Simulation summary

When Y4RuZn3 in P4/mmm is calculated with DFT-r2SCAN, the hull distance is 11 meV atom⁻¹, the crystal binding energy relative to isolated atoms is 3.79 eV atom⁻¹, the DOS at the Fermi level is 0.73 per eV per atom, the unrenormalised electronic heat capacity coefficient is 13.84 mJ/(mol K²) and the ρ is 6.19 g/cc.

We ran PBEsol+DMFT on Ti₃O₄ in I4/mmm and found that its Sommerfeld coefficient γ is 6.559 mJ/(mol K²).

We ran DFT-r2SCAN on Mg₄Ag₂ZnGa₂ in P-1 and found that its hull distance is 81 meV atom⁻¹, its crystal binding energy relative to isolated atoms is 2.30 eV atom⁻¹, its DOS at the Fermi level is 0.24 per eV per atom, its unrenormalised electronic heat capacity coefficient is 5.13 mJ/(mol K²) and its ρ is 5.17 g/cc.

We ran r2SCAN+rVV10, harmonic on Mg3CdS4 in Cmmm and found that its upper-to-lower edge frequency ratio of the lowest phonon band gap (r2SCAN, 1 if no gap) is 1, its r2SCAN ZPE is 38.3 meV atom⁻¹ and its r2SCAN vibrational entropy at 298 K is 224.8 J/(mol K).

When RuAg₂Zn₅ in I4/mmm is calculated with DFT-r2SCAN, the hull distance is 32 meV atom⁻¹, the crystal binding energy relative to isolated atoms is 2.52 eV atom⁻¹, the DOS at the Fermi level is 0.33 per eV per atom, the unrenormalised electronic heat capacity coefficient is 6.32 mJ/(mol K²) and the ρ is 9.21 g/cc.

When ScZrRuRh in P4mm is calculated with DFT-r2SCAN, the hull distance is 29 meV atom⁻¹, the crystal binding energy relative to isolated atoms is 6.23 eV atom⁻¹, the DOS at the Fermi level is 0.31 per eV per atom, the unrenormalised electronic heat capacity coefficient is 2.88 mJ/(mol K²) and the ρ is 8.30 g/cc.

We ran DFT-r2SCAN on Hf₅Cu₃ in P4/mmm and found that its hull distance is 33 meV atom⁻¹, its crystal binding energy relative to isolated atoms is 5.56 eV atom⁻¹, its DOS at the Fermi level is 0.65 per eV per atom, its unrenormalised electronic heat capacity coefficient is 12.24 mJ/(mol K²), its ρ is 12.43 g/cc and its spin-orbit-corrected formation energy per atom is -0.131 eV atom⁻¹.

We ran DFT-r2SCAN on Ca2Cu3ZnGa4 in P-4m2 and found that its hull distance is 33 meV atom⁻¹, its crystal binding energy relative to isolated atoms is 3.23 eV atom⁻¹, its DOS at the Fermi level is 0.39 per eV per atom, its unrenormalised electronic heat capacity coefficient is 9.1 mJ/(mol K²) and its ρ is 5.78 g/cc.